{"formula": "AgC5N6H3", "sg": "P21/c", "xc": "DFT (r2SCAN)", "maximum first-shell bond length around hydrogen [Å]": 1.085}